First-principles data

Formula & Space group & Method & Result \\
\hline
CoNi3Ag4 & R3m & EAM (force field) & unit-cell volume (hexagonal axes, Z = 3) 346.5 Å³ \\
Nb2NiSi2 & Immm & DFT-r2SCAN & unit-cell volume (10 atoms) 141.3 Å³; volume per atom 14.13 Å³ \\
HfTiO4 (hafnium titanate) & P-4m2 & DFT-PBEsol & unit-cell volume (6 atoms) 61.45 Å³ \\
CoNiCuSn2 & P3m1 & DFT-PBEsol & unit-cell volume (Z = 1) 76.77 Å³ \\
In5Sb3S & P63/mcm & DFT-r2SCAN & unit-cell volume 483.5 Å³; number of atoms in the cell 18; volume per atom 26.86 Å³ \\
In2Te2S3 & C2/m & rev-vdW-DF2 & unit-cell volume 393.2 Å³; number of atoms in the cell 14 \\
Cs2CaI3Br & Immm & r2SCAN+rVV10 & unit-cell volume 653.0 Å³; number of formula units Z 2; volume per atom 46.64 Å³ \\
B3AlP3As & Amm2 & MS0 & unit-cell volume (16 atoms) 229.7 Å³ \\
GeSiO4 & I41md & SevenNet-l3i5 (machine-learned potential) & unit-cell volume 211.6 Å³; number of formula units Z 4 \\
ZnMn2S4 & Fd-3m & DFT-r2SCAN & unit-cell volume 1034 Å³; number of atoms in the cell 56 \\
NaLi(N3)2 & C2/m & DFT-r2SCAN & unit-cell volume 196.0 Å³; number of atoms in the cell 16 \\
PbTaS2 & P63/mmc & DFT-r2SCAN & unit-cell volume (8 atoms) 175.1 Å³ \\
fluorite titanium(IV) oxide & Fm-3m & MS2 & unit-cell volume (12 atoms) 110.8 Å³ \\
Al3Cu4 & I4/mmm & SevenNet-0 (machine-learned potential) & unit-cell volume 184.0 Å³; number of formula units Z 2; volume per atom 13.14 Å³ \\
Zr3Co3Ge2Si & P-6 & PET-OMat-S (machine-learned potential) & unit-cell volume 138.0 Å³; number of atoms in the cell 9 \\
Mo4CrAlN2 & P-6m2 & r2SCAN-L & unit-cell volume (Z = 1) 100.6 Å³ \\
TiCu5 & Cmmm & DFT-PBEsol & unit-cell volume (Z = 2) 146.1 Å³ \\
Al2NP & P3m1 & PBE+D3(BJ) & unit-cell volume (Z = 1) 59.97 Å³ \\
2H-WSSe & P63mc & optB88-vdW & unit-cell volume 119.1 Å³; number of formula units Z 2 \\
TlCu4S3 & P4/mmm & DFT-HSE06 & unit-cell volume (8 atoms) 142.7 Å³ \\
Eu2PBr & R-3m & PET-OMat-S (machine-learned potential) & unit-cell volume (hexagonal axes, 12 atoms) 353.2 Å³ \\
CoNiSi4 & P4/mmm & GFN1-xTB (tight binding) & unit-cell volume 84.91 Å³; number of atoms in the cell 6 \\
Zr3CrSe6 & R-3 & PET-OMat-S (machine-learned potential) & unit-cell volume (hexagonal axes) 671.0 Å³; number of atoms in the cell 30; volume per atom 22.37 Å³ \\
Li2Fe(SO4)2 & C2 & DFT-r2SCAN & unit-cell volume (26 atoms) 286.0 Å³; volume per atom 11.00 Å³ \\